| Formula | Space group | System | Theory | Remark | Result | experimental value |
|---|---|---|---|---|---|---|
| monoclinic In2 S7 Sn3 | No. 11 | negative charge carriers (e⁻) | HSE06+SOC | - | Seebeck coefficient S at T = 600 K and doping concentration 1e+18 cm⁻³ -622 uV/K; Seebeck coefficient S at T = 600 K and doping concentration 1e+19 cm⁻³ -425 uV/K; Seebeck coefficient S at T = 600 K and doping concentration 1e+20 cm⁻³ -235 uV/K; Seebeck coefficient S at T = 600 K and doping concentration 1e+21 cm⁻³ -77 uV/K | - |
| monoclinic Ce1 Cl8 Cs2 | No. 12 | - | r2SCAN+rVV10 | - | formation energy from the elements -1.98 eV/atom | - |
| amorphous TeO2 | - | Ge on Te's site, mean over sites | DFT (r2SCAN) | the same calculation in HSE06 failed its lab check; a learned potential made the glass | (+1/0) thermodynamic transition level above the valence band edge 0.28 eV; acceptor ionization energy (0/−1) 2.54 eV; (−1/−2) thermodynamic transition level above the valence band edge 1.26 eV; (0/−2) thermodynamic transition level above the valence band edge 1.90 eV | - |
| tetragonal B2 Ni5 Pd10 | No. 87 | - | DFT (r2SCAN) | - | density ρ 10.31 g cm⁻³; cohesive energy (E_coh) 4.58 eV/atom | - |
| monoclinic Al1 Li2 Mn2 Ni1 O8 | No. 12 | - | DFT (r2SCAN) | - | bulk elastic modulus 152 GPa | - |
| cubic SrVO3 | - | - | G0W0 from r2SCAN | - | excited-electron lifetime at 2 eV from one-shot GW 1.1 fs; inelastic mean free path (IMFP) of 2 eV electrons from G₀W₀ 0.3 nm; inelastic mean free path (IMFP) of 5 eV electrons from G₀W₀ 0.3 nm | - |
| D019 Ti3Sn | No. 194 | - | BLYP | doubtful: it includes the strain energy of another functional's geometry | formation energy from the elements -0.16 eV/atom | - |
| ScNbRu2 | Pmma | - | DFT (r2SCAN) | - | 400–700 nm absorption cross section per volume of a sphere in water in the small-particle limit 8.6 μm²/μm³; 700–1350 nm absorption cross section per volume of a sphere in water in the small-particle limit 3.4 μm²/μm³ | - |
| tetragonal Ta4 W1 (121) surface | No. 87 | - | r2SCAN+rVV10 | - | E_surf 3.09 J m⁻² | - |
| orthoferrite SmFeO3 | Pnma | at 600 K | r2SCAN+U | - | frequency below which phonons contribute 50% of κL 66 cm⁻¹; frequency below which phonons contribute 90% of κL 254 cm⁻¹ | - |
| Sr3Pd3Al8 | Immm | - | DFT (r2SCAN) | - | DOS at the Fermi level 0.28 per eV per atom | - |
| cubic Be1 Te1 | No. 216 | +1% uniaxial strain along [001], other dimensions held | LDA+SOC | - | calculated smallest direct gap 3.145 eV | unstrained Be1 Te1 (zinc blende, F-43m): smallest direct gap = 4.1 eV (300 K, optical reflection) |
| orthorhombic Mn1 O4 Si1 Zn1 | No. 63 | - | hybrid DFT (HSE06) | - | highest Mn on-site moment magnitude within atom-centered spheres 4.28 μ_B | - |
| tuite (Ca3(PO4)2) | - | F atom occupying an O lattice site (F_O), site 6c at 0 0 0.32 | hybrid DFT (HSE06) | - | (+1/−1) thermodynamic transition level above the valence band edge 5.05 eV; (+1/−1) thermodynamic transition level below the conduction band edge 2.43 eV | - |
| AsO2 | Pnma | F on O's site, site 4c at 0.41 0.25 0.44, in the growth that favours it most | r2SCAN+rVV10 with HSE06 band edges | further charges may be stable | E_form (EF at midgap) 0.91 eV | - |
| triclinic C28H34CdN6O10 | No. 2 | - | r2SCAN+rVV10 | - | atomic volume 9.0 Å^3/atom | - |
| tetragonal Ag3 As4 Ba2 Mg1 | No. 115 | - | DFT (r2SCAN) | - | unscreened plasma frequency 3.86 eV; rms band velocity at the Fermi level 9.10 ×10⁵ m/s; bulk resistivity × electron mean free path 32.7 ×10⁻¹⁶ Ω m²; ħω_p,min 0.49 eV; maximum plasma frequency 4.72 eV; ρ × λ (best axis) 22.0 ×10⁻¹⁶ Ω m² | - |
| hexagonal C1 Nb1 | No. 187 | -1.6% uniaxial strain along [0001] | DFT (r2SCAN) | - | average transverse strain 0.356 % | - |
| C5N4 | R3c | +3% biaxial strain in the (11-20) plane | mTASK | doubtful | hole effective mass mh* harmonically averaged over directions 4.120 m_0 | - |
| triclinic Ga4 O9 Sr3 | No. 2 | Mg atom occupying a Ga lattice site (Mg_Ga), site 2i at 0.39 0.17 0.8 | hybrid DFT (HSE06) | further charges may be stable | (+1/0) thermodynamic transition level above the valence band edge 0.79 eV; donor ionization energy (+1/0) 3.90 eV; acceptor ionization energy (0/−1) 0.96 eV; (0/−1) thermodynamic transition level below the conduction band edge 3.73 eV | - |
| rhombohedral C2 N2 O2 Sr1 | No. 161 | - | DFT (r2SCAN) | - | formation energy from the elements -1.37 eV/atom | - |
| monoclinic Au2 La1 O16 S4 | No. 12 | at 600 K | DFT (r2SCAN) | - | median velocity of phonons carrying heat along the worst-conducting direction 1.3 km/s; median lifetime of the phonons responsible for heat conduction along the hardest heat-flow direction 4.2 ps | - |
| KMgP3O9 | P-6c2 | - | DFT (r2SCAN) | - | Fröhlich coupling constant α for electrons 2.63; electron polaron stabilization energy 178 meV; electron polaron effective mass 0.90 m_0; average LO phonon energy 65 meV | - |
| monoclinic C1 O3 Tl2 | No. 12 | - | r2SCAN+rVV10 | - | √⟨u²⟩ per Cartesian component for Tl at 0 K 0.044 angstrom; √⟨u²⟩ per Cartesian component for C at 0 K 0.060 angstrom; √⟨u²⟩ per Cartesian component for O at 0 K 0.075 angstrom | - |
| tetragonal Au1 Cd1 N1 Ni2 | No. 123 | - | PET-OMat-S (machine-learned potential) | - | lowest zone-centre optic mode frequency (negative when imaginary) -37.18 cm⁻¹ | - |
| C26H34I2N6Ni | P-1 | - | r2SCAN+rVV10 | - | average N Bader charge -0.57 e; average H Bader charge 0.04 e; average Ni Bader charge 0.54 e; average C Bader charge 0.09 e; average I Bader charge -0.43 e | - |
| cubic Ir1 W3 | No. 223 | - | PET-OMat-S (machine-learned potential) | - | atomic volume 15.8 Å^3/atom | - |
| trigonal Cs1 O12 Se2 Ta3 | No. 164 | on the r2SCAN structure | G0W0 and the Bethe-Salpeter equation, for the lowest exciton, which may be dark or indirect | - | calculated optical gap E_opt 3.93 eV | - |
| PdPtNiTe6 | P312 | - | DFT (r2SCAN) | - | calculated bandgap 0.00 eV | - |
| RuPtAl2 | P4/mmm | - | DFT (r2SCAN) | - | ε2^inter(0.5 eV) 6.7; ε2^inter(0.75 eV) 10; ε2^inter(1 eV) 16; ε2^inter(1.25 eV) 19; ε2^inter(1.5 eV) 18; ε2^inter(2 eV) 18 | - |
| 3R-CuInO2 | - | +3.38% shear strain between [0001] and [11-20] | PET-OMat-S+D3(BJ) (machine-learned potential) | - | strain energy 1.069 meV atom⁻¹; stress in shear 0.723 GPa | - |
| tetragonal Cu1 F1 Pb1 Se1 | No. 129 | - | r2SCAN+D3(BJ) | - | calculated smallest direct gap 1.464 eV | - |